Calculations on Y11GaW12O48 [P1] with r2SCAN+U yield a conventional cell volume of 910.1 Å³, a number of atoms in the cell of 72 and a volume per atom of 12.64 Å³. With r²SCAN, we obtain for Y2In4O9 [P-3c1] a conventional cell volume (Z = 2) of 400.2 Å³. With HSE, we obtain for ScZrSnC [P63mc] a conventional cell volume (Z = 2) of 143.7 Å³. Calculations on IrCoSi [P4/nmm] with DFT-LDA yield a conventional cell volume (6 atoms) of 71.34 Å³. Calculations on TaCo [Pm-3m] with GGA-PBE (remark: not the ground state) yield a conventional cell volume of 29.21 Å³ and a number of formula units Z of 1. With BEEF-vdW, we obtain for HgMo3Te3 [P63/m] a conventional cell volume of 479.8 Å³ and a number of formula units Z of 2. Calculations on HfZr2CrC4 [C2/m] with r²SCAN yield a conventional cell volume of 191.0 Å³ and a number of formula units Z of 2. With r²SCAN, we obtain for cesium tetrafluoroarsenate(III) [P21] a conventional cell volume of 242.3 Å³ and a number of atoms in the cell of 12. With r²SCAN, we obtain for SrHgSn [P63mc] a conventional cell volume of 175.7 Å³ and a number of atoms in the cell of 6. Calculations on Nb5Mo [Cmmm] with PET-OMat-S (machine-learned potential) yield a conventional cell volume (12 atoms) of 213.8 Å³ and a volume per atom of 17.82 Å³. With PET-OMAD-S (machine-learned potential), we obtain for Ga4AlN4As [R3m] a conventional cell volume (hexagonal axes, Z = 3) of 389.9 Å³. Calculations on CsCl-type LiAg [Pm-3m] with r²SCAN yield a conventional cell volume (2 atoms) of 31.09 Å³.